Calculated properties

At the PET-OMAD-S+D3(BJ) (machine-learned potential) level, monoclinic Bi3SbTe6 [Cm] shows a unit cell volume (20 atoms) of 621.5 Å³.